Computed values

compound	space group	case	method	remark	result
Pd5SnSe	P4/mmm	-	DFT (r2SCAN)	-	states at the Fermi level per eV per atom of its element (Pd 4d) 0.55; states at the Fermi level per eV per atom of its element (Sn 5s) 0.076; states at the Fermi level per eV per atom of its element (Sn 5p) 0.66; states at the Fermi level per eV per atom of its element (Se 4p) 0.66
ZrTiAu2Al2	C2/m	-	PBEsol+DMFT	-	theoretical band gap 0.00 eV
Ti6SiC4	Cmcm, no. 63	-	DFT (r2SCAN)	-	shear modulus 149 GPa; Young's modulus 359 GPa
Cs4Mg3H10	Cmce	at 300 K	DFT (r2SCAN)	-	cubic forces at classical thermal displacements percent of harmonic 22; four phonon percent of heat carrying phonons scattering 15; tunnelling percent of conductivity 10
CoIrGeSi3	R3m, no. 160	-	rVV10	doubtful: it includes the strain energy of another functional's geometry	formation energy -0.24 eV/atom
NaNpP2O7	C2, no. 5	-	r²SCAN+U	-	magnetic moment 0.36 μB/atom
CuGaTi2O6	R3, no. 146	Mn substituting for Cu (Mn(Cu)), 1 in 4	HSEsol	-	theoretical widest gap near the Fermi level 1.708 eV; theoretical gap between filled and empty levels 0.000 eV; net spin moment of the cell 4 μB; largest spin moment on one atom 4.521 μB
LiBa4CuO4(CO3)2	I-42m, no. 121	-	DFT (r2SCAN)	-	electron mass (in the ab plane) 1.5 m_e
Sr3Ga3Ge2TaO14	P321, no. 150	at 600 K	DFT (r2SCAN)	-	frequency below which heat is carried in 100 nm grains (50%) 59 cm-1; frequency below which heat is carried in 100 nm grains (90%) 350 cm-1
wurtzite GaN	P63mc, no. 186	pair made of the Ga self-interstitial and P substituting for N (Ga(i)–P(N))	hybrid DFT (HSE06)	-	binding energy (positive if they attract) (Fermi level at the valence band's top) 0.42 eV; binding energy (positive if they attract) (Fermi level at mid-gap) 0.58 eV; binding energy (positive if they attract) (Fermi level at the conduction band's bottom) 0.63 eV; binding energy (positive if they attract) (between neutral defects) 0.63 eV
KTlTaBr6	P-31c, no. 163	-	r²SCAN+rVV10	-	volume 35.1 Å³/atom
Li7VN4	P42/nmc, no. 137	-	DFT (r2SCAN)	-	band gap's slope at 300 K (by vibrations at a fixed lattice) -0.26 meV/K; band gap's zero point shift (by vibrations at a fixed lattice) -358 meV; band gap's shift at 300 K (by vibrations at a fixed lattice) -390 meV
Sr2Zn3SnGe4	P-4m2, no. 115	-	DFT (r2SCAN)	-	states at the Fermi level per eV per atom of its element (Sr 4d) 0.15; states at the Fermi level per eV per atom of its element (Zn 3d) 0.009; states at the Fermi level per eV per atom of its element (Sn 5s) 0.10; states at the Fermi level per eV per atom of its element (Sn 5p) 0.23; states at the Fermi level per eV per atom of its element (Ge 4s) 0.045; states at the Fermi level per eV per atom of its element (Ge 4p) 0.25
Sr2NiCu3	Fmmm	-	DFT (r2SCAN)	-	volume 21.4 Å³/atom
V3NiPt4	Pmmm, no. 47	-	DFT (r2SCAN)	-	field gradient Vzz (Ni) -2.21 ×10²¹ V/m²; field gradient's asymmetry (Ni) 0.37; quadrupole coupling size (Ni) 8.64 MHz; highest NQR line (Ni) 4.42 MHz
tetragonal calcium hydride chloride (001) covered by cubic cobalt monosilicide (100)	-	-	r²SCAN+rVV10	this method failed a lab check: work of separation	work of separation 0.344 J/m²
ScZrZnGa	F-43m, no. 216	-	DFT (r2SCAN)	-	wavelength (dip in reflectance) 510 nm; reflectance (dip in reflectance) 48 %
Ba2MgSi2O7	C2/c, no. 15	-	r²SCAN+rVV10	-	shear modulus 37 GPa; Young's modulus 97 GPa
WRe4Al	F-43m, no. 216	-	vdW-DF-cx	-	theoretical band gap 0.00 eV
PdTiO4	I41md, no. 109	Cl substituting for O (Cl(O)), site 8b at 0 0.31 0.99, in equilibrium with the phases into which the crystal would decompose	r²SCAN with HSE06 band edges	further charges may be stable	formation energy with Fermi level at valence band top (charge +1) 1.56 eV
interface of In0.0625Al0.9375As0.4375Sb0.5625 with In0.1875Ga0.8125As0.75Sb0.25 (substrate: InP(001))	-	-	HSE06 + SOC	-	electron barrier from the first layer into the second -0.711 eV; hole barrier from the first layer into the second -0.201 eV; theoretical first layer's gap 1.467 eV; theoretical second layer's gap 0.555 eV
HfGeTe	P4/nmm, no. 129	-	HSE06, intrinsic part, bands filled at 300 K	-	spin Hall conductivity in HSE06 -270 ħ/e S/cm; spin Hall conductivity in HSE06 with the spin along its own flow 163 ħ/e S/cm
V2CP MAX phase	-	-	DFT (r2SCAN)	without LO-TO splitting	highest zone-center phonon 641 cm-1
SrMg3Au2	P6/mmm, no. 191	-	DFT (r2SCAN)	-	formation energy -0.57 eV/atom